Simulation summary

Q: What does r2SCAN+U give for Tl<sub>2</sub>ZnV<sub>3</sub>F<sub>12</sub> (space group C2/m)?
A: The conventional cell volume (36 atoms) is 568.8 Å³.

Q: What does LDA give for InAl<sub>2</sub>PAs<sub>2</sub> (space group I-4m2)?
A: The conventional cell volume is 277.2 Å³, the number of formula units Z is 2 and the volume per atom is 23.10 Å³.

Q: What does rVV10 give for C4H10F4SiS2 (space group P21/c)?
A: The conventional cell volume (84 atoms) is 837.2 Å³.

Q: What does PET-OMat-S (machine-learned potential) give for SrAs2O6 (space group P-31m)?
A: The conventional cell volume (Z = 1) is 116.9 Å³ and the volume per atom is 12.98 Å³.